{"formula": "ScMnGe", "sg": "Pnma", "xc": "r2SCAN meta-GGA", "NN Mn–Ge separation [Å]": 2.56, "NN Sc–Ge separation [Å]": 2.81}
{"formula": "Sc2GaAs", "sg": "Cmcm", "case": "(010) facet", "xc": "r2SCAN meta-GGA", "WF [eV]": 4.07}
{"formula": "YMgRh2", "sg": "Fm-3m", "xc": "r2SCAN meta-GGA", "bare conduction-electron plasma energy Ep [eV]": 5.37, "position of the lowest plasmon resonance [eV]": 11.96, "interband threshold energy Eib [eV]": 0.41, "negative of the ratio of the real to the imaginary part of the permittivity at 633 nm": 0.28, "solar-weighted absorptance of an optically thick sample [%]": 38, "daylight transmittance of a 10 nm film [%]": 29}
{"formula": "Mg5GaSn", "sg": "P4/mmm", "xc": "OFR2", "formation enthalpy [eV atom⁻¹]": -0.13}
{"formula": "Y2I3", "sg": "C2/m", "xc": "r2SCAN+rVV10", "K/G": 1.66, "longitudinal elastic wave velocity (vl) [km/s]": 2.48, "S-wave velocity VS [km/s]": 1.43, "mean acoustic wave velocity [km/s]": 1.59, "Debye temperature [K]": 140, "theoretical minimum κL [W/(m·K)]": 0.26}
{"formula": "BaCu2GeO4", "sg": "I4_1/acd", "case": "temperature: 300", "xc": "Boltzmann equation in the hybrid HSE06", "average κL at room temperature (HSE06, BTE) [W/(m·K)]": 1.39, "smallest eigenvalue of κ_lat (HSE06, phonon BTE, T = 300 K) [W/(m·K)]": 1.07, "max-to-min anisotropy ratio of the phonon thermal conductivity at room temperature from HSE06 BTE calculations": 1.92, "HSE06-BTE average phonon linewidth normalized by frequency at room temperature [%]": 4.22, "off-diagonal fraction κOD/κL at room temperature from phonon Boltzmann transport at the HSE06 level [%]": 35.05}
{"formula": "CaHfZn", "sg": "P4/nmm", "xc": "r2SCAN meta-GGA", "theoretical fundamental gap including spin–orbit effects [eV]": 0.00}
{"formula": "Zr2TaSi6", "sg": "C222", "xc": "PET-OMat-S (machine-learned potential)", "min. optical phonon freq. at Γ (imag. as negative) [cm^-1]": 105.3}
{"formula": "Ce2NpZrN4", "sg": "P2/m", "xc": "r2SCAN meta-GGA", "atomic volume [Å^3/atom]": 14.7}
{"formula": "Mn5(HPO4)2(PO4)2·4H2O", "sg": "C2/c", "xc": "r2SCAN+U", "magnetization M [μB per atom]": 0.13}
{"formula": "K4As2O5", "sg": "Cm", "xc": "r2SCAN shifted to the HSE06 gap", "lowest photon energy with direct absorption coefficient α_dir ≥ 1 μm⁻¹ [eV]": 4.78, "theoretical absorption threshold measured from the band-gap energy [eV]": 0.12, "lowest photon energy with direct absorption coefficient α_dir ≥ 10 μm⁻¹ [eV]": 4.88, "absorption coefficient at 589 nm from direct transitions [per μm]": 0.00, "limiting efficiency of a 0.5-micrometre-thick solar cell based on the direct absorption spectrum [%]": 0.0}
{"formula": "PdCuIn4", "sg": "I422", "xc": "r2SCAN meta-GGA", "electronic density of states at the Fermi level N(EF) [per eV per atom]": 0.38}
{"formula": "NaGaGeAs2", "sg": "R3m", "xc": "r2SCAN+rVV10", "bulk modulus B [GPa]": 47}
{"formula": "SO2F2", "sg": "P4_12_12", "xc": "r2SCAN+rVV10 shifted to the HSE06 gap", "refractive index perpendicular to the c axis at 589 nm": 1.49, "RI at 589 nm (along c)": 1.43}
{"formula": "Ni12Ga3Si", "sg": "P4/mmm", "xc": "r2SCAN + spin-orbit coupling", "spin magnetisation [T]": 0.22}
{"formula": "GaNb(PO4)2(SO4)", "sg": "Cc", "xc": "r2SCAN meta-GGA", "c-axis hole effective mass [m₀]": 3.5, "effective mass of holes in the b direction [m₀]": 3.8}